* In₃AlN₄ (Cm, #8): the Wannier-Mott model (on r2SCAN's masses and permittivity) (remark: by the Wannier-Mott model) calculated exciton binding energy Eb accounted for in the optical band gap 0.02 eV